{"compound": "Y2ScAg3", "space_group": "P4/mmm, no. 123", "method": "r2SCAN meta-GGA", "plasma energy ħω_p [eV]": 4.78, "root-mean-square Fermi velocity [×10⁵ m/s]": 5.68, "interconnect figure of merit ρλ [×10⁻¹⁶ Ω m²]": 12.6, "minimum plasma frequency [eV]": 4.39, "largest intraband plasma frequency [eV]": 4.96, "product of bulk resistivity and mean free path (ρ0λ) along the optimal axis [×10⁻¹⁶ Ω m²]": 11.6}
{"compound": "Ti3NbC4", "space_group": "Cmmm", "method": "r2SCAN meta-GGA", "plasma energy ħω_p [eV]": 5.15, "root-mean-square Fermi velocity [×10⁵ m/s]": 6.71, "interconnect figure of merit ρλ [×10⁻¹⁶ Ω m²]": 12.6, "minimum plasma frequency [eV]": 5.11, "largest intraband plasma frequency [eV]": 5.19, "product of bulk resistivity and mean free path (ρ0λ) along the optimal axis [×10⁻¹⁶ Ω m²]": 12.5}
{"compound": "Ca2PtZn5", "space_group": "Cmcm, no. 63", "method": "r2SCAN meta-GGA", "plasma energy ħω_p [eV]": 4.23, "root-mean-square Fermi velocity [×10⁵ m/s]": 5.46, "interconnect figure of merit ρλ [×10⁻¹⁶ Ω m²]": 16.3, "minimum plasma frequency [eV]": 3.79, "largest intraband plasma frequency [eV]": 4.61, "product of bulk resistivity and mean free path (ρ0λ) along the optimal axis [×10⁻¹⁶ Ω m²]": 13.6}
{"compound": "Sc5HfAl3", "space_group": "P63/mcm, no. 193", "method": "r2SCAN meta-GGA", "plasma energy ħω_p [eV]": 2.24, "root-mean-square Fermi velocity [×10⁵ m/s]": 2.12, "interconnect figure of merit ρλ [×10⁻¹⁶ Ω m²]": 23.2, "minimum plasma frequency [eV]": 1.62, "largest intraband plasma frequency [eV]": 3.12, "product of bulk resistivity and mean free path (ρ0λ) along the optimal axis [×10⁻¹⁶ Ω m²]": 12.0}
{"compound": "CaFe3Ge2", "space_group": "P63/mmc, no. 194", "method": "r2SCAN meta-GGA", "plasma energy ħω_p [eV]": 4.37, "root-mean-square Fermi velocity [×10⁵ m/s]": 4.43, "interconnect figure of merit ρλ [×10⁻¹⁶ Ω m²]": 14.0, "minimum plasma frequency [eV]": 3.06, "largest intraband plasma frequency [eV]": 4.89, "product of bulk resistivity and mean free path (ρ0λ) along the optimal axis [×10⁻¹⁶ Ω m²]": 11.6}
{"compound": "CaLa2Rh", "space_group": "R-3m, no. 166", "method": "r2SCAN meta-GGA", "plasma energy ħω_p [eV]": 3.02, "root-mean-square Fermi velocity [×10⁵ m/s]": 3.71, "interconnect figure of merit ρλ [×10⁻¹⁶ Ω m²]": 21.3, "minimum plasma frequency [eV]": 2.72, "largest intraband plasma frequency [eV]": 3.16, "product of bulk resistivity and mean free path (ρ0λ) along the optimal axis [×10⁻¹⁶ Ω m²]": 19.9}
{"compound": "PdGaSb", "space_group": "F-43m", "method": "r2SCAN meta-GGA", "plasma energy ħω_p [eV]": 6.27, "root-mean-square Fermi velocity [×10⁵ m/s]": 9.77, "interconnect figure of merit ρλ [×10⁻¹⁶ Ω m²]": 12.5}
{"compound": "Y2Ir5B4", "space_group": "Fmmm, no. 69", "method": "r2SCAN meta-GGA", "plasma energy ħω_p [eV]": 3.09, "root-mean-square Fermi velocity [×10⁵ m/s]": 4.15, "interconnect figure of merit ρλ [×10⁻¹⁶ Ω m²]": 23.3, "minimum plasma frequency [eV]": 2.56, "largest intraband plasma frequency [eV]": 3.89, "product of bulk resistivity and mean free path (ρ0λ) along the optimal axis [×10⁻¹⁶ Ω m²]": 15.9}
{"compound": "ScHfTe4", "space_group": "P2/m, no. 10", "method": "r2SCAN+rVV10", "plasma energy ħω_p [eV]": 3.29, "root-mean-square Fermi velocity [×10⁵ m/s]": 6.08, "interconnect figure of merit ρλ [×10⁻¹⁶ Ω m²]": 29.3, "minimum plasma frequency [eV]": 2.58, "largest intraband plasma frequency [eV]": 3.59, "product of bulk resistivity and mean free path (ρ0λ) along the optimal axis [×10⁻¹⁶ Ω m²]": 24.8}
{"compound": "MgPd3Ga2", "space_group": "P4/mmm", "method": "r2SCAN meta-GGA", "plasma energy ħω_p [eV]": 6.80, "root-mean-square Fermi velocity [×10⁵ m/s]": 8.80, "interconnect figure of merit ρλ [×10⁻¹⁶ Ω m²]": 9.70, "minimum plasma frequency [eV]": 6.12, "largest intraband plasma frequency [eV]": 7.12, "product of bulk resistivity and mean free path (ρ0λ) along the optimal axis [×10⁻¹⁶ Ω m²]": 8.50}
{"compound": "Ba2PdAg3", "space_group": "Fmmm, no. 69", "method": "r2SCAN meta-GGA", "plasma energy ħω_p [eV]": 3.73, "root-mean-square Fermi velocity [×10⁵ m/s]": 6.34, "interconnect figure of merit ρλ [×10⁻¹⁶ Ω m²]": 23.7, "minimum plasma frequency [eV]": 2.99, "largest intraband plasma frequency [eV]": 4.13, "product of bulk resistivity and mean free path (ρ0λ) along the optimal axis [×10⁻¹⁶ Ω m²]": 19.1}
{"compound": "Y3In2Al2", "space_group": "C2/m, no. 12", "method": "r2SCAN meta-GGA", "plasma energy ħω_p [eV]": 2.96, "root-mean-square Fermi velocity [×10⁵ m/s]": 3.49, "interconnect figure of merit ρλ [×10⁻¹⁶ Ω m²]": 21.2, "minimum plasma frequency [eV]": 2.64, "largest intraband plasma frequency [eV]": 3.47, "product of bulk resistivity and mean free path (ρ0λ) along the optimal axis [×10⁻¹⁶ Ω m²]": 15.7}
{"compound": "Ti3V2As3", "space_group": "P63/mcm, no. 193", "method": "r2SCAN meta-GGA", "plasma energy ħω_p [eV]": 2.54, "root-mean-square Fermi velocity [×10⁵ m/s]": 2.41, "interconnect figure of merit ρλ [×10⁻¹⁶ Ω m²]": 20.4, "minimum plasma frequency [eV]": 2.15, "largest intraband plasma frequency [eV]": 3.17, "product of bulk resistivity and mean free path (ρ0λ) along the optimal axis [×10⁻¹⁶ Ω m²]": 13.5}
{"compound": "Hf2Ni3Cu2", "space_group": "C2/m, no. 12", "method": "r2SCAN meta-GGA", "plasma energy ħω_p [eV]": 3.64, "root-mean-square Fermi velocity [×10⁵ m/s]": 3.19, "interconnect figure of merit ρλ [×10⁻¹⁶ Ω m²]": 13.0, "minimum plasma frequency [eV]": 2.81, "largest intraband plasma frequency [eV]": 4.03, "product of bulk resistivity and mean free path (ρ0λ) along the optimal axis [×10⁻¹⁶ Ω m²]": 10.7}
{"compound": "Ti2NbSi", "space_group": "Cmcm, no. 63", "method": "r2SCAN meta-GGA", "plasma energy ħω_p [eV]": 3.05, "root-mean-square Fermi velocity [×10⁵ m/s]": 2.96, "interconnect figure of merit ρλ [×10⁻¹⁶ Ω m²]": 16.6, "minimum plasma frequency [eV]": 2.45, "largest intraband plasma frequency [eV]": 3.46, "product of bulk resistivity and mean free path (ρ0λ) along the optimal axis [×10⁻¹⁶ Ω m²]": 13.1}
{"compound": "ScMgAuZn", "space_group": "F-43m, no. 216", "method": "r2SCAN meta-GGA", "plasma energy ħω_p [eV]": 5.58, "root-mean-square Fermi velocity [×10⁵ m/s]": 6.29, "interconnect figure of merit ρλ [×10⁻¹⁶ Ω m²]": 11.1}
{"compound": "MnCo2Al3", "space_group": "P4/mmm, no. 123", "method": "r2SCAN meta-GGA", "plasma energy ħω_p [eV]": 3.61, "root-mean-square Fermi velocity [×10⁵ m/s]": 4.52, "interconnect figure of merit ρλ [×10⁻¹⁶ Ω m²]": 17.9, "minimum plasma frequency [eV]": 1.45, "largest intraband plasma frequency [eV]": 4.30, "product of bulk resistivity and mean free path (ρ0λ) along the optimal axis [×10⁻¹⁶ Ω m²]": 12.6}
{"compound": "Ni2Pt", "space_group": "P-1, no. 2", "method": "r2SCAN meta-GGA", "plasma energy ħω_p [eV]": 5.17, "root-mean-square Fermi velocity [×10⁵ m/s]": 3.28, "interconnect figure of merit ρλ [×10⁻¹⁶ Ω m²]": 7.66, "minimum plasma frequency [eV]": 4.98, "largest intraband plasma frequency [eV]": 5.38, "product of bulk resistivity and mean free path (ρ0λ) along the optimal axis [×10⁻¹⁶ Ω m²]": 7.32}
{"compound": "La2Pd3InAl4", "space_group": "P-4m2, no. 115", "method": "r2SCAN meta-GGA", "plasma energy ħω_p [eV]": 3.94, "root-mean-square Fermi velocity [×10⁵ m/s]": 4.64, "interconnect figure of merit ρλ [×10⁻¹⁶ Ω m²]": 15.5, "minimum plasma frequency [eV]": 2.56, "largest intraband plasma frequency [eV]": 4.48, "product of bulk resistivity and mean free path (ρ0λ) along the optimal axis [×10⁻¹⁶ Ω m²]": 12.0}
{"compound": "alpha-ThC2", "space_group": "C2/c, no. 15", "method": "r2SCAN meta-GGA", "plasma energy ħω_p [eV]": 5.71, "root-mean-square Fermi velocity [×10⁵ m/s]": 7.70, "interconnect figure of merit ρλ [×10⁻¹⁶ Ω m²]": 11.9, "minimum plasma frequency [eV]": 3.71, "largest intraband plasma frequency [eV]": 6.73, "product of bulk resistivity and mean free path (ρ0λ) along the optimal axis [×10⁻¹⁶ Ω m²]": 8.68}
{"compound": "LaRhCuAl5", "space_group": "Imm2", "method": "r2SCAN meta-GGA", "plasma energy ħω_p [eV]": 4.59, "root-mean-square Fermi velocity [×10⁵ m/s]": 6.78, "interconnect figure of merit ρλ [×10⁻¹⁶ Ω m²]": 16.6, "minimum plasma frequency [eV]": 4.13, "largest intraband plasma frequency [eV]": 4.98, "product of bulk resistivity and mean free path (ρ0λ) along the optimal axis [×10⁻¹⁶ Ω m²]": 13.2}
{"compound": "Tm5Ni2In4", "space_group": "Pbam, no. 55", "method": "r2SCAN meta-GGA", "plasma energy ħω_p [eV]": 3.09, "root-mean-square Fermi velocity [×10⁵ m/s]": 3.79, "interconnect figure of merit ρλ [×10⁻¹⁶ Ω m²]": 21.5, "minimum plasma frequency [eV]": 1.80, "largest intraband plasma frequency [eV]": 4.35, "product of bulk resistivity and mean free path (ρ0λ) along the optimal axis [×10⁻¹⁶ Ω m²]": 12.4}
{"compound": "ZrTi2PtN", "space_group": "P4/mmm, no. 123", "method": "r2SCAN meta-GGA", "plasma energy ħω_p [eV]": 3.61, "root-mean-square Fermi velocity [×10⁵ m/s]": 3.51, "interconnect figure of merit ρλ [×10⁻¹⁶ Ω m²]": 15.4, "minimum plasma frequency [eV]": 3.59, "largest intraband plasma frequency [eV]": 3.67, "product of bulk resistivity and mean free path (ρ0λ) along the optimal axis [×10⁻¹⁶ Ω m²]": 14.7}
{"compound": "Cu7Au3Ga4", "space_group": "C2/m, no. 12", "method": "r2SCAN meta-GGA", "plasma energy ħω_p [eV]": 6.75, "root-mean-square Fermi velocity [×10⁵ m/s]": 9.51, "interconnect figure of merit ρλ [×10⁻¹⁶ Ω m²]": 10.5, "minimum plasma frequency [eV]": 6.34, "largest intraband plasma frequency [eV]": 7.39, "product of bulk resistivity and mean free path (ρ0λ) along the optimal axis [×10⁻¹⁶ Ω m²]": 9.21}
{"compound": "HfZr3Fe4", "space_group": "P4/mmm, no. 123", "method": "r2SCAN meta-GGA", "plasma energy ħω_p [eV]": 3.73, "root-mean-square Fermi velocity [×10⁵ m/s]": 4.61, "interconnect figure of merit ρλ [×10⁻¹⁶ Ω m²]": 17.4, "minimum plasma frequency [eV]": 3.22, "largest intraband plasma frequency [eV]": 3.96, "product of bulk resistivity and mean free path (ρ0λ) along the optimal axis [×10⁻¹⁶ Ω m²]": 15.4}
{"compound": "EuAg2Si2", "space_group": "I4/mmm", "method": "r2SCAN meta-GGA", "plasma energy ħω_p [eV]": 3.72, "root-mean-square Fermi velocity [×10⁵ m/s]": 4.95, "interconnect figure of merit ρλ [×10⁻¹⁶ Ω m²]": 18.2, "minimum plasma frequency [eV]": 3.46, "largest intraband plasma frequency [eV]": 4.20, "product of bulk resistivity and mean free path (ρ0λ) along the optimal axis [×10⁻¹⁶ Ω m²]": 15.0}
{"compound": "Y2CoPdGe4", "space_group": "Amm2, no. 38", "method": "r2SCAN meta-GGA", "plasma energy ħω_p [eV]": 4.35, "root-mean-square Fermi velocity [×10⁵ m/s]": 5.90, "interconnect figure of merit ρλ [×10⁻¹⁶ Ω m²]": 16.0, "minimum plasma frequency [eV]": 2.77, "largest intraband plasma frequency [eV]": 5.02, "product of bulk resistivity and mean free path (ρ0λ) along the optimal axis [×10⁻¹⁶ Ω m²]": 12.0}
{"compound": "CsCu2Mn3Te6", "space_group": "C2/m, no. 12", "method": "r2SCAN+rVV10", "plasma energy ħω_p [eV]": 2.08, "root-mean-square Fermi velocity [×10⁵ m/s]": 3.40, "interconnect figure of merit ρλ [×10⁻¹⁶ Ω m²]": 43.3, "minimum plasma frequency [eV]": 1.60, "largest intraband plasma frequency [eV]": 2.38, "product of bulk resistivity and mean free path (ρ0λ) along the optimal axis [×10⁻¹⁶ Ω m²]": 34.4}
{"compound": "SrPd5Ag7", "space_group": "Imm2", "method": "r2SCAN meta-GGA", "plasma energy ħω_p [eV]": 4.19, "root-mean-square Fermi velocity [×10⁵ m/s]": 6.14, "interconnect figure of merit ρλ [×10⁻¹⁶ Ω m²]": 18.7, "minimum plasma frequency [eV]": 3.82, "largest intraband plasma frequency [eV]": 4.57, "product of bulk resistivity and mean free path (ρ0λ) along the optimal axis [×10⁻¹⁶ Ω m²]": 15.3}
{"compound": "LaMnCoC2", "space_group": "I-4m2, no. 119", "method": "r2SCAN meta-GGA", "plasma energy ħω_p [eV]": 2.28, "root-mean-square Fermi velocity [×10⁵ m/s]": 2.71, "interconnect figure of merit ρλ [×10⁻¹⁶ Ω m²]": 29.1, "minimum plasma frequency [eV]": 1.50, "largest intraband plasma frequency [eV]": 2.58, "product of bulk resistivity and mean free path (ρ0λ) along the optimal axis [×10⁻¹⁶ Ω m²]": 24.7}
{"compound": "Pt7Ag5", "space_group": "Pmm2, no. 25", "method": "r2SCAN meta-GGA", "plasma energy ħω_p [eV]": 4.63, "root-mean-square Fermi velocity [×10⁵ m/s]": 4.26, "interconnect figure of merit ρλ [×10⁻¹⁶ Ω m²]": 11.0, "minimum plasma frequency [eV]": 3.46, "largest intraband plasma frequency [eV]": 5.88, "product of bulk resistivity and mean free path (ρ0λ) along the optimal axis [×10⁻¹⁶ Ω m²]": 7.06}
{"compound": "PdAl3", "space_group": "P21/m, no. 11", "method": "r2SCAN meta-GGA", "plasma energy ħω_p [eV]": 5.37, "root-mean-square Fermi velocity [×10⁵ m/s]": 7.89, "interconnect figure of merit ρλ [×10⁻¹⁶ Ω m²]": 14.8, "minimum plasma frequency [eV]": 4.24, "largest intraband plasma frequency [eV]": 6.77, "product of bulk resistivity and mean free path (ρ0λ) along the optimal axis [×10⁻¹⁶ Ω m²]": 9.77}